## distorted infinite-layer CaFeO2
GW (G0W0@r2SCAN) results
computed least direct gap: 2.28 eV
computed band gap with spin-orbit coupling: 2.16 eV
quasiparticle weight at valence top: 0.65
quasiparticle weight at conduction bottom: 0.72